1. tetragonal In₆PtK (P4/mmm): r2SCAN, for the best-conducting or the mean polarisation lowest plasmon energy for the most conductive or the average polarisation 11.08 eV
2. orthorhombic Th₆ZnS₄ (Cmcm): r2SCAN, for the best-conducting or the mean polarisation (remark: above a zero of ε1 at 3.42 eV that is too damped to count) lowest plasmon energy for the most conductive or the average polarisation 13.62 eV
3. tetragonal Sn₂Co (I4/mcm): r2SCAN, for the best-conducting or the mean polarisation (remark: above a zero of ε1 at 0.59 eV that is too damped to count) lowest plasmon energy for the most conductive or the average polarisation 15.34 eV
4. Tm3As2S3 (I4/mmm), wavelength: 1064, thickness: 10: r2SCAN, for the best-conducting or the mean polarisation (remark: above a zero of ε1 at 2.29 eV that is too damped to count) lowest plasmon energy for the most conductive or the average polarisation 18.66 eV
5. monoclinic IrRh₂Ni₂ (C2/m), wavelength: 633, thickness: 10: r2SCAN, for the best-conducting or the mean polarisation lowest plasmon energy for the most conductive or the average polarisation 9.01 eV
6. cubic Sc₆YSe₈ (Fm3̄m): r2SCAN, for the best-conducting or the mean polarisation lowest plasmon energy for the most conductive or the average polarisation 1.92 eV
7. trigonal K₂C₆F (P3̄m1): r2SCAN, for the best-conducting or the mean polarisation lowest plasmon energy for the most conductive or the average polarisation 2.70 eV
8. Mn5Si3-type Y₅Si₃: r2SCAN+rVV10, for the best-conducting or the mean polarisation (remark: above a zero of ε1 at 0.48 eV that is too damped to count) lowest plasmon energy for the most conductive or the average polarisation 14.24 eV
9. orthorhombic AlCr₅V₆ (Immm): r2SCAN, for the best-conducting or the mean polarisation (remark: above a zero of ε1 at 1.20 eV that is too damped to count) lowest plasmon energy for the most conductive or the average polarisation 17.20 eV
10. tetragonal TiOF (P4/mmm): r2SCAN, for the best-conducting or the mean polarisation lowest plasmon energy for the most conductive or the average polarisation 2.99 eV
11. hexagonal Ga₅Zn₃Ba₄ (P6̄m2): r2SCAN, for the best-conducting or the mean polarisation (remark: above a zero of ε1 at 2.41 eV that is too damped to count) lowest plasmon energy for the most conductive or the average polarisation 9.88 eV
12. Cu2MnTe3 (P21/m): r2SCAN, for the best-conducting or the mean polarisation (remark: above a zero of ε1 at 2.02 eV that is too damped to count) lowest plasmon energy for the most conductive or the average polarisation 16.13 eV